[r²SCAN+rVV10] orthorhombic EuInCl3 (Cmcm), 151Eu Mössbauer spectrum: isomer shift against EuF3 (Eu) = -13.3 mm/s, quadrupole coupling (Eu) = 8.12 mm/s, field gradient Vzz (Eu) = 6.46 ×10²¹ V/m², field gradient's asymmetry (Eu) = 0.40